Simulation summary

We ran WC on NiAgCu₂ (space group P3̄m1, no. 164) (remark: doubtful) and found that its total spin moment is 0.21 μB/formula unit.
We ran HSE06 on PdPtSe₂ (space group R3̄m, no. 166) and found that its net moment per formula unit is 0.00 μB.
We ran PBEsol on Nb₂MoIn₉ (space group Fmmm, no. 69) (remark: another spin order may be lower) and found that its magnetic moment is 0.59 μB/formula unit.
We ran SOGGA on Co₄Ru₃Ni (space group P4̄m2, no. 115) (remark: another spin order may be lower) and found that its total magnetic moment is 3.91 μB per formula unit.
We ran r2SCAN on TiRuSn₄ (space group P6₂22, no. 180) and found that its total spin moment per formula unit is 0.00 μB.
We ran r2SCAN on Hf₂CrNi (space group P4/mmm, no. 123) and found that its total magnetic moment is 1.53 μB/formula unit.
When skippenite (Bi₂TeSe₂) (space group R3̄m, no. 166) is calculated with r2SCAN+D3, the magnetic moment is 0.00 μB/formula unit.
We ran r2SCAN on YInN₂ (space group Cmcm, no. 63) and found that its total magnetic moment is 0.00 μB per formula unit.
When wolframite-type magnesium tungsten oxide (space group P2/c, no. 13) is calculated with r2SCAN+U, the total spin moment per formula unit is 0.00 μB.
When NaB2AsO6 (space group Fdd2) is calculated with r2SCAN, the magnetic moment is 0.00 μB per formula unit.
We ran r2SCAN on TiFeNiGa (space group F4̄3m, no. 216) (remark: not the ground state; doubtful) and found that its total magnetic moment is 1.05 μB per formula unit.
When Ti₂ZnN MAX phase is calculated with r2SCAN, the total magnetic moment is 0.00 μB per formula unit.
When VAlF₅ (space group Immm, no. 71) is calculated with LDA, the magnetic moment per formula unit is 3.00 μB.
We ran PBEsol+SOC on NiAgPd2Au2 (space group P3m1) and found that its net moment m per formula unit is 0.39 μB.
When Ca2(C2O4)(O2) (space group C2/m) is calculated with r2SCAN, the total spin moment is 0.00 μB/formula unit.
When NbFeBe₄ (space group P6̄m2, no. 187) is calculated with r2SCAN, the net moment m per formula unit is 0.00 μB.